Formula & Space group & Case & Functional & Remark & Result \\
\hline
CaAg3Ga2 & Cmmm, orthorhombic & (001) plane strained biaxially by +2% & r²SCAN & - & lattice constant a 5.407 Å; lattice constant b 9.945 Å; lattice constant c 4.462 Å; density 6.964 g/cm³; mean distance to the nearest neighbour 2.808 Å; shortest distance from Ag to its first shell of neighbours 2.704 Å \\
B5Bi2As2Sb & R3m, rhombohedral & - & PBEsol & - & elastic constant C13 36.63 GPa; elastic constant C33 250.7 GPa; elastic constant C44 75.40 GPa; Poisson's ratio (Hill average) 0.182; longitudinal speed of sound in a polycrystal 5.463 km/s; transverse speed of sound in a polycrystal 3.407 km/s \\
Ru2Si & C2/m, monoclinic & - & r²SCAN & - & absorption of a small sphere in water (400 to 700 nm) 8.0 μm²/μm³; absorption of a small sphere in water (700 to 1350 nm) 3.3 μm²/μm³ \\
K2BaSb2 & R-3m, rhombohedral & - & HSE06+D3 & - & theoretical band gap 0.3 eV \\
MgZnWO5 & C2/c, monoclinic & - & r²SCAN & - & volume 14 Å³/atom \\
Zr6AuBi(1 1 0) surface & Pm-3, cubic & a half-occupied layer of AuBi termination above 2 Zr & r²SCAN & - & outer atoms move out from slab middle (Au) -0.45 Å; outer atoms move out from slab middle (Bi) 0.03 Å \\
Ga19Sn5IrO40(2 0 -1) surface & Cm, monoclinic & - & r²SCAN & - & surface energy 0.9 J/m2 \\
CeZrN2Te & P2_1/m, monoclinic & - & r²SCAN & - & field gradient Vzz (Zr) 11.1 ×10²¹ V/m²; field gradient's asymmetry (Zr) 0.51; quadrupole coupling size (Zr) 47.1 MHz; highest NQR line (Zr) 13.5 MHz; field gradient Vzz (Te) -3.56 ×10²¹ V/m²; field gradient's asymmetry (Te) 0.73 \\
Pd4Au3In & I4/mmm, tetragonal & - & r²SCAN & - & interband ε2 (0.5 eV) 169; interband ε2 (0.75 eV) 47; interband ε2 (1 eV) 32; interband ε2 (1.25 eV) 31; interband ε2 (1.5 eV) 22; interband ε2 (2 eV) 17 \\
Sm2Al3Ge4 & Cmce, orthorhombic & - & r²SCAN & - & states at the Fermi level 0.23 per eV per atom \\
InBi(001) (P4/nmm)/CaSe(100) (Fm-3m) & - & - & r²SCAN+rVV10 & - & shortest distance across 3.51 Å; interface dipole 0.33 eV \\
Sr4Ti5Si4O22 & C2/m, monoclinic & mobile holes (h⁺) & r²SCAN + spin-orbit coupling & The holes are so heavy that they may hop rather than move in bands, which the calculation assumes & Seebeck coefficient at 300 K (doping 1e+18 per cm³) 686 μV/K; Seebeck coefficient at 300 K (doping 1e+19 per cm³) 488 μV/K; Seebeck coefficient at 300 K (doping 1e+20 per cm³) 289 μV/K; Seebeck coefficient at 300 K (doping 1e+21 per cm³) 84 μV/K \\
Ti2NiIr2CuAl2 & P-4m2, tetragonal & - & r²SCAN & - & log moment slope with log volume 0.70; hydrostatic bulk modulus 202 GPa \\
Cd3ZnSe2Te2 & Pm, monoclinic & neutral missing Cd atom (site 3 of 3), 32-site supercell, all Δμ = 0 relative to the elemental phases & r²SCAN & - & defect formation energy 2.9 eV \\
Sc2Te3 & Fddd, orthorhombic & mobile holes (h⁺) & r²SCAN + spin-orbit coupling & The undoped crystal's own electrons and holes change the coefficient by 10 μV/K or more up to 10¹⁹ per cm³ at 300 K, up to 10²⁰ at 600 K and up to 10²⁰ at 900 K, and the second set's often at heavier doping and lower temperature too. Those values, of which some even have their sign reversed, hang on the overlap, and on giving electrons and holes the same relaxation time. r2SCAN can close a real gap. HSE06 gives these bands a gap of 0.26 eV & Seebeck coefficient at 300 K (doping 1e+18 per cm³) -13 μV/K; Seebeck coefficient at 300 K (doping 1e+19 per cm³) 26 μV/K; Seebeck coefficient at 300 K (doping 1e+20 per cm³) 53 μV/K \\
TiTaB2 & Amm2 & - & PBEsol + spin-orbit coupling & - & electron phonon coupling lambda 0.28; three lowest branches share of lambda 31 %; superconducting temperature 0.00 K; superconducting temperature anisotropic 0.00 K; Sommerfeld coefficient with phonon enhancement 4.8 mJ/(K² mol of formula units); states of both spins at Fermi level 0.40 per eV per atom \\
Li2ClI & I-42d, tetragonal & (001) plane strained biaxially by -1.5% & r²SCAN & - & lattice constant a 5.852 Å; lattice constant c 12.09 Å; density 2.828 g/cm³; mean distance to the nearest neighbour 2.484 Å; shortest distance from Li to its first shell of neighbours 2.393 Å; longest distance from Li to its first shell of neighbours 2.393 Å \\
MnIr(112) (P4/mmm)/CdTe(110) (F-43m) & - & - & r²SCAN+rVV10 & - & shortest distance across 2.66 Å; interface dipole 0.0963 eV \\
Mg2Al3Si2 & C2/m, monoclinic & - & r²SCAN & - & reflectance (450 nm) 71 %; reflectance (550 nm) 69 %; reflectance (633 nm) 72 %; reflectance (650 nm) 72 % \\
Li3NbO4 & P2/c, monoclinic & N on the O site, 4g site at (0.27, 0.39, 0.5) & r²SCAN with HSE06 band edges & further charges may be stable & unpaired electrons (charge +3) 0.00; unpaired electrons (charge +2) 1; unpaired electrons (charge 0) 1; unpaired electrons (charge -1) 0.00 \\
MnPdPtZn & I-4m2, tetragonal & - & r²SCAN & - & plasma frequency 3.42 eV; rms Fermi velocity 6.47 ×10⁵ m/s; resistivity times mean free path 28.7 ×10⁻¹⁶ Ω m²; lowest plasma frequency 3.22 eV; highest plasma frequency 3.79 eV; resistivity times mean free path along best axis 23.6 ×10⁻¹⁶ Ω m² \\
Al7BN8 & Cm, monoclinic & - & r²SCAN & - & highest phonon frequency 958 cm-1; highest longitudinal phonon frequency at gamma 958 cm-1; mean phonon frequency 547 cm-1; Debye temperature of the mean phonon frequency 1050 K; widest phonon gap 0 cm-1; zero point energy 101.8 meV/atom \\
La11Au4Al9 & Cmmm, orthorhombic & - & r²SCAN & - & energy of formation -0.6 eV/atom \\
SiO2-TiO2-Y2O3 glass (molar ratio 90.3:7.2:2.6) & - & - & r²SCAN & a learned potential made the glass & theoretical gap with tail states 3.629 eV \\
Ca4Al2Si2O11 & C2 & Al on Ca's site, site 4c at 0.24 0.51 0.22, in the growth that favours it most & r²SCAN with HSE06 band edges & - & formation energy with Fermi level at valence band top (charge +1) -1.38 eV; formation energy with Fermi level at valence band top (charge 0) 3.77 eV; formation energy with Fermi level at valence band top (charge -1) 9.21 eV \\
YAuAl4Ge2 & R-3m, rhombohedral & - & r²SCAN & - & states at Fermi level with spin-orbit coupling 0.19 per eV per atom \\
Cs4Mn3InCl12 & Im-3m, cubic & - & r²SCAN+U+rVV10 & - & field gradient Vzz (Cs) 1.62 ×10²¹ V/m²; field gradient's asymmetry (Cs) 0.00; quadrupole coupling size (Cs) 0.135 MHz; highest NQR line (Cs) 0.029 MHz; field gradient Vzz (Mn) -1.97 ×10²¹ V/m²; field gradient's asymmetry (Mn) 0.00 \\
SrCd2Br5Cl & Cm, monoclinic & - & MS1 & - & mean electron mass 0.43 m_e \\
Fe4SI6 & C2, monoclinic & - & r²SCAN+U+rVV10, by a search for non-collinear orders & - & net moment with spins free to turn 0.00 μB per formula unit \\
La3Ga2Ge3 & Cmcm, orthorhombic & - & r²SCAN & - & bulk modulus 71 GPa \\
AgZn5Ga4 & R-3m & - & r²SCAN & - & energy of formation 0.1 eV/atom \\
CaMgVO4F & C2/c & - & HSE06 & - & lattice constant a 6.779 Å; lattice constant b 8.967 Å; lattice constant c 7.159 Å \\